Computed values

## Sr<sub>3</sub>Fe<sub>2</sub>O<sub>7</sub> (I4/mmm)
r²SCAN+U results
E_above_hull: 0.0 meV per atom
DOS at the Fermi level: 0.09 per eV per atom
bare Sommerfeld coefficient: 2.6 mJ/(mol K²)
theoretical density: 5.41 g/cm3

## LaGaAl (C2/m)
r²SCAN results
E_above_hull: 62 meV per atom
cohesive energy (E<sub>coh</sub>): 4.08 eV/atom
DOS at the Fermi level: 0.44 per eV per atom
bare Sommerfeld coefficient: 3.09 mJ/(mol K²)
theoretical density: 5.58 g/cm3